Simulation summary

MACE-MPA-0+D3(BJ) (machine-learned potential) predicts that SrBi2HfO6 [R3, #146] has a unit cell volume (hexagonal axes) of 470.0 Å³ and a number of atoms in the cell of 30.
r²SCAN gives LaRhSb [P63/mmc, #194] a unit cell volume of 300.8 Å³ and a number of atoms in the cell of 12.
r²SCAN gives KRh2Sn [P63/mmc, #194] a unit cell volume (Z = 2) of 215.9 Å³.
CAM-B3LYP gives Cd4MgS5 [I-4m2, #119] a unit cell volume (20 atoms) of 499.4 Å³.
r²SCAN+rVV10 gives Au2SnSb3 [R-3, #148] a unit cell volume (hexagonal axes) of 895.7 Å³ and a number of formula units Z of 6.
GGA-PBEsol gives ZnN2 [P6/mmm, #191] a unit cell volume of 38.65 Å³ and a number of atoms in the cell of 3.
GGA-PBEsol gives Ag2HgSiTeSe3 [Pmn21, #31] a unit cell volume of 419.8 Å³ and a number of atoms in the cell of 16.
GGA-PBEsol predicts that Ta2WIr [P4/mmm, #123] has a unit cell volume of 64.88 Å³ and a number of atoms in the cell of 4.